formula	symmetry	theory	remark	spin wave (SW) bandwidth W_SW [meV]
YZr2Co2	I4/mmm	r²SCAN	The state that began with all its spins parallel has lost its moments, and lies 2.8 meV per spin above this order in r2SCAN, which is far less than parallel spins do in the model. So its spins don't follow the model, and none of these values can be relied on	186
Ag2NiO2	C2/m	r²SCAN	-	87